First-principles data

Compound, Space group, System, Functional, Energy of adsorption of CO (r²SCAN meta-GGA) [eV], Energy of adsorption of H₂O (r²SCAN meta-GGA) [eV], Adsorption energy of CO relative to that of H₂O at the r²SCAN level [eV]
Ni2Mn3O8, C2/m, (100) surface, r²SCAN, -0.77, -0.95, 0.18